First-principles data

formula, symmetry, functional, remark, result
vanadium fluoride VF2, No. 61, r2SCAN+U+rVV10, -, cell volume (24 atoms) 303.6 Å³
Mg2Si, Fm-3m, r2SCAN+SOC, -, cell volume 253.4 Å³; number of formula units Z 4; volume per atom 21.12 Å³
gray As, R-3m, MS2, -, "cell volume (hexagonal axes, 6 atoms) 125.8 Å³"
intermetallic LaAcTh4, No. 156, r2SCAN+rVV10, -, cell volume (Z = 1) 202.3 Å³
indium tungsten oxide In2W2O5, No. 14, DFT (r2SCAN), -, cell volume (Z = 4) 532.4 Å³
WSi2P4, P21/m, DFT (r2SCAN), -, cell volume (Z = 2) 268.8 Å³
manganese neptunium bromide MnNpBr6, No. 148, r2SCAN+U+rVV10, -, "cell volume (hexagonal axes, Z = 3) 727.2 Å³"
nickel titanium oxide Ni2TiO4, No. 91, DFT (r2SCAN), -, cell volume (Z = 4) 291.5 Å³
tin silicide Sn3Si, No. 160, DFT (r2SCAN), -, cell volume (hexagonal axes) 375.0 Å³; number of formula units Z 3
intermetallic ErPt3, No. 221, DFT (PBEsol), -, cell volume (4 atoms) 65.84 Å³
In2AlAsSb2, No. 119, DFT (r2SCAN), -, cell volume (12 atoms) 371.7 Å³
tungsten iron silicide WFeSi, No. 63, DFT (r2SCAN), -, cell volume 295.0 Å³; number of formula units Z 8
Zr2PbSiO8, No. 119, revPBE, -, cell volume 314.4 Å³; number of formula units Z 2; volume per atom 13.10 Å³
zirconium tantalum boride ZrTaB2, No. 123, DFT (PBEsol), -, cell volume 51.66 Å³; number of formula units Z 1; volume per atom 12.92 Å³
intermetallic MnZn2, No. 189, DFT (r2SCAN), -, cell volume (Z = 3) 127.3 Å³
C16 Zr2Ni, -, DFT (r2SCAN), -, cell volume 219.5 Å³; number of formula units Z 4
rubidium magnesium antimonide RbMgSb, No. 129, PET-OMAD-S (machine-learned potential), -, cell volume (6 atoms) 198.2 Å³; volume per atom 33.04 Å³
lanthanum yttrium ruthenium phosphide LaYRu4P4, No. 123, DFT (r2SCAN), -, cell volume (10 atoms) 166.9 Å³; volume per atom 16.69 Å³
intermetallic BaMg2Cu, No. 63, DFT (r2SCAN), -, cell volume (Z = 4) 444.5 Å³
ordered In0.5Ga0.5Se0.75Te0.25, No. 160, HSE06+D3(BJ), -, "cell volume (hexagonal axes, 24 atoms) 648.9 Å³"
ordered Zr0.5Hf0.5O2, No. 30, DFT (r2SCAN), -, cell volume 148.3 Å³; number of atoms in the cell 12; volume per atom 12.36 Å³
Ba2CaTaS6, C2/m, OFR2, -, cell volume 499.6 Å³; number of formula units Z 2
BiRuTi2O6, R3, DFT (PBEsol), -, cell volume (hexagonal axes) 339.1 Å³; number of formula units Z 3
intermetallic Lu2Mn3Fe, No. 166, hybrid DFT (HSE06), doubtful, cell volume (hexagonal axes) 374.0 Å³; number of atoms in the cell 18; volume per atom 20.78 Å³
lanthanum nickel aluminum germanide LaNiAl4Ge2, No. 166, DFT (PBEsol), -, "cell volume (hexagonal axes, Z = 3) 460.0 Å³"
GeSi5, No. 12, DFT-LDA, -, cell volume 482.6 Å³; number of formula units Z 4
Sr7HgTa32O88, C2, DFT (r2SCAN), -, cell volume (Z = 2) 3364 Å³
cubic ZnO2, -, LDA+U, -, cell volume 101.2 Å³; number of formula units Z 4
intermetallic Ru2FeSn, No. 225, DFT (r2SCAN), -, cell volume (16 atoms) 236.5 Å³
silver zinc gallium oxide AgZn2GaO4, No. 121, DFT (PBEsol), -, cell volume 200.3 Å³; number of atoms in the cell 16
intermetallic TiMoAl2, No. 47, DFT (PBE), -, cell volume (4 atoms) 62.68 Å³; volume per atom 15.67 Å³
Y2Ga3Ge, Pmm2, DFT (r2SCAN), -, cell volume (6 atoms) 123.3 Å³; volume per atom 20.55 Å³